DFT results

Within TM, Sb2AsTe (R-3m) (remark: doubtful) is found to have a density of states within about 0.2 eV of the Fermi level of 0.549 states/eV per atom and a mean Fermi velocity of 10.32 10⁵ m/s. Within r²SCAN+SOC, hafnium substituting for indium (Hf_In) in wurtzite InN (sublattice concentration 1/18) is found to have a substitution energy of -3.56 eV. Within r²SCAN, from the optical spectrum, Al1 Mo2 Nb1 (Cmmm, no. 65) is found to have a plasma energy of the free electrons of 1.44 eV. At1 Sb1 Te1 (C2/m, no. 12) was studied in r²SCAN+rVV10 shifted to the HSE06 gap, where its refractive index at long wavelengths equals 3.77, its electronic permittivity equals 14.2, its refractive index at 589 nm equals 4.63, its birefringence at long wavelengths equals 0.797, its birefringence at 589 nm equals 1.284 and its onset of direct absorption at 1 per μm equals 1.33 eV. Within r²SCAN, Ge2 N8 Si1 Sn3 (R3m, no. 160) ([1-100] axis strained by +1%, remaining dimensions unchanged) is found to have a computed band gap of 1.00 eV. BaAlBr6 (Fm-3m) (at 1.5 GPa) was studied in GGA-PBEsol, where its volume equals 41.5 Å³/atom. Within HSE, Ag5Bi2F12 (C2/m) is found to have a computed least direct gap of 1.42 eV and a computed band gap with spin-orbit coupling of 1.35 eV. Within HSE06 with spin-orbit coupling, Hg1 Mg4 S5 (R3m, no. 160) is found to have a density-of-states mass of the n side's electrons of 0.33 mₑ and a computed excess of its least direct gap over that gap of 0.01 eV. Sc4PdPt2 (R-3m) was studied in r²SCAN, where its reflectance (450 nm) equals 31 %, its reflectance (550 nm) equals 41 %, its reflectance (633 nm) equals 50 % and its reflectance (650 nm) equals 53 %. Within GAM, As3 Rh4 Sb1 Zr4 (P-43m, no. 215) is found to have a longitudinal speed of sound in a polycrystal of 5.026 km/s, a transverse speed of sound in a polycrystal of 2.631 km/s and an elastic Debye temperature of 325.1 K. Nd5Si3C (P63/mcm) was studied in r²SCAN, where its volume equals 25.2 Å³/atom. C2 Ge3 Pb1 (P3m1, no. 156) (constrained to the SnGe3C2 lattice) was studied in MVS, where its density of states within about 0.2 eV of the Fermi level equals 0.118 states/eV per atom. calcite CaCO3 (R-3c, no. 167) was studied in vdW-DF-cx, Reuss's bound, as under hydrostatic pressure, where its bulk modulus equals 75 GPa. Experimentally, it has a bulk modulus of 69 GPa (calcite, 298 K). Ga1 In1 Mo2 O8 (Imm2, no. 44) (under an applied pressure of 7.5 GPa) was studied in PET-OMat-S (machine-learned potential), where its volume equals 11.3 Å³/atom. Within r²SCAN, Ca1 Ga3 La1 O7 (P21, no. 4) is found to have a field gradient Vzz (Ca) of -3.96 ×10²¹ V/m², a field gradient's asymmetry (Ca) of 0.34, a quadrupole coupling size (Ca) of 3.91 MHz, a highest NQR line (Ca) of 0.828 MHz, a field gradient Vzz (La) of -16.0 ×10²¹ V/m² and a field gradient's asymmetry (La) of 0.65. CaI2(0001) with an InS(100) overlayer, fit 2 was studied in r²SCAN+rVV10 with HSE06 band edges, where its valence offset (film less substrate) equals -0.378 eV and its conduction offset (film less substrate) equals -2.77 eV.